When BeHg₂STe₂ in P6₃mc, #186 is calculated with GGA-PBEsol, the cell volume (Z = 2) is 325.7 Å³.
When CdHgS₂ in R-3m, #166 is calculated with r²SCAN, the cell volume (hexagonal axes) is 248.6 Å³ and the number of formula units Z is 3.
When KNbWO₆ in P2, #3 is calculated with r²SCAN, the cell volume (Z = 5) is 609.8 Å³.
We ran optB88-vdW on Rh in Fm-3m and found that its cell volume is 56.91 Å³, its number of atoms in the cell is 4 and its volume per atom is 14.23 Å³.
When Ba₃Pd₈Bi in R3m, #160 is calculated with r²SCAN, the cell volume (hexagonal axes, Z = 3) is 766.1 Å³.
When Sn₂SeTe in R-3m, #166 is calculated with r²SCAN, the cell volume (hexagonal axes) is 712.4 Å³, the number of atoms in the cell is 24 and the volume per atom is 29.69 Å³.
We ran r²SCAN on CsNaSrI₄ in Imma, #74 and found that its cell volume is 1453 Å³, its number of formula units Z is 4 and its volume per atom is 51.91 Å³.
When ScTaO4 in Pnc2 is calculated with MACE-MPA-0 (machine-learned potential), the cell volume (Z = 2) is 143.5 Å³.
When GaAlNAs in P222₁, #17 is calculated with r²SCAN, the cell volume is 128.4 Å³ and the number of atoms in the cell is 8.
When Mg₂ZnCdS₄ in Cm, #8 is calculated with PET-OMat-S (machine-learned potential), the cell volume (32 atoms) is 738.4 Å³.
When CaCuP in P6₃/mmc, #194 is calculated with r²SCAN, the cell volume is 109.9 Å³ and the number of formula units Z is 2.
We ran PBE+D3(BJ) on Ag₂GeO₃ in Cmc2₁, #36 and found that its cell volume (Z = 4) is 345.5 Å³.
We ran r2SCAN+U on Co₄F₁₁ in P1, #1 and found that its cell volume is 188.6 Å³ and its number of atoms in the cell is 15.
We ran MACE-MPA-0 (machine-learned potential) on MgPd3 in Cmmm and found that its cell volume (8 atoms) is 126.2 Å³.
We ran GGA-PBEsol on CoCu in R-3m, #166 and found that its cell volume (hexagonal axes) is 65.23 Å³ and its number of atoms in the cell is 6.
We ran r²SCAN on normal spinel CoGa₂O₄ and found that its cell volume (Z = 8) is 580.2 Å³.